crystal  symmetry  method  interband part of Im ε(ω) at a photon energy of 3 eV  interband part of Im ε(ω) at a photon energy of 5 eV
RuCo₂Cr  P4/mmm  r2SCAN meta-GGA  27  7.0